Simulation summary

PBEsol+DMFT at 600 K with a fixed double counting predicts that YCrC2 [P6_3/mmc] (double counting: fixed, bands: pbesol, kelvin: 600) has a magnetic ions' share of the states at the poorer edge of the gap by DMFT, taken as 0 if there is no gap or a wide band sets it of 0.00 %.

r2SCAN with spin–orbit coupling predicts that positive charge carriers (holes) in Bi3(TeO6)(BO3) [P6_3] has a Seebeck coefficient at 900 K (doping 1e+18 per cm³) of 773 μV/K, a Seebeck coefficient at 900 K (doping 1e+19 per cm³) of 574 μV/K, a Seebeck coefficient at 900 K (doping 1e+20 per cm³) of 378 μV/K and a Seebeck coefficient at 900 K (doping 1e+21 per cm³) of 192 μV/K.

r²SCAN predicts that Cu2BeSiS4 (102) [I-42m] (outermost layer Cu2BeSiS4, subsurface Cu2BeSiS4) has a surface energy of 0.6 J/m².

r2SCAN with spin–orbit coupling gives electrons in Ca4BiSbO [I4mm] (remark: The undoped crystal's own electrons and holes change the coefficient by 10 μV/K or more up to 10¹⁸ per cm³ at 900 K, and the second set's often at heavier doping and lower temperature too. Those values hang on the gap, and on giving electrons and holes the same relaxation time. r2SCAN usually makes a gap too narrow. HSE06 gives these bands a gap of 1.09 eV) a Seebeck coefficient at 600 K (doping 1e+18 per cm³) of -443 μV/K, a Seebeck coefficient at 600 K (doping 1e+19 per cm³) of -251 μV/K and a Seebeck coefficient at 600 K (doping 1e+20 per cm³) of -103 μV/K.

r²SCAN predicts that Ca3Ge3V2O12 [Ia-3d] has a density of 4.48 g/cm³, an energy above competing phases of -40 meV/atom and a cohesive energy of 5.68 eV/atom.

r²SCAN gives YScIrPd [F-43m] a states at the Fermi level per eV per atom of its element (Y 4d) of 0.43, a states at the Fermi level per eV per atom of its element (Sc 3d) of 0.44, a states at the Fermi level per eV per atom of its element (Ir 5d) of 0.25 and a states at the Fermi level per eV per atom of its element (Pd 4d) of 0.20.

r²SCAN gives SrMgSn(PO4)2 [P-1] an elastic constant (C11) of 79.0 GPa, an elastic constant (C12) of 31.0 GPa, an elastic constant (C13) of 20.2 GPa, an elastic constant (C22) of 74.7 GPa, an elastic constant (C23) of 24.8 GPa and an elastic constant (C33) of 71.8 GPa.

r²SCAN predicts that Rb2Ti(IO3)6 [R-3] (temperature: 600 K) has a frequency below which heat is carried (50%) of 35 cm-1 and a frequency below which heat is carried (90%) of 295 cm-1.

r²SCAN predicts that Y6SbAs2P3 [C2/m] has a volume of 25 Å³ per atom.

r2SCAN with HSE06 band edges predicts that a Ge-on-Zn antisite (Ge_{Zn}) in kesterite-type Ag2ZnGeS4 (remark: further charges may be stable) has an emission width at 300 K (electron capture at charge +2) of 0.41 eV.

GGA-PBEsol predicts that Rh5Zn [P4/mmm] has a density of states within about 0.4 eV of the Fermi level of 1.212 states/eV per atom.

r2SCAN with spin–orbit coupling predicts that positive charge carriers (holes) in hexagonal ZnIn2S4 [P-3m1] (remark: The undoped crystal's own electrons and holes change the coefficient by 10 μV/K or more up to 10¹⁹ per cm³ at 600 K and up to 10²⁰ at 900 K, and the second set's often at heavier doping and lower temperature too. Those values, of which some even have their sign reversed, hang on the gap, and on giving electrons and holes the same relaxation time. r2SCAN usually makes a gap too narrow. HSE06 gives these bands a gap of 1.00 eV) has a Seebeck coefficient at 600 K (doping 1e+18 per cm³) of -104 μV/K, a Seebeck coefficient at 600 K (doping 1e+19 per cm³) of 496 μV/K, a Seebeck coefficient at 600 K (doping 1e+20 per cm³) of 332 μV/K and a Seebeck coefficient at 600 K (doping 1e+21 per cm³) of 136 μV/K.

r²SCAN predicts that Sc3B5O12 [Pmna] has a mean Bader basin volume (Sc) of 8.4 Å³, a mean Bader basin volume (B) of 1.1 Å³ and a mean Bader basin volume (O) of 11.5 Å³.

r²SCAN gives a configurationally random alloy of Pt3Ge0.25Al0.75 [I4/mcm] a formation energy of -0.6 eV per atom.

r2SCAN+D4 gives LaBiO2I2 [Pmma] a shear modulus of 20 GPa and a Young's modulus of 49 GPa.

HSE06 predicts that SrInO6I [P312] has a lowest optical phonon at the zone centre (negative if imaginary) of 106.8 cm⁻¹.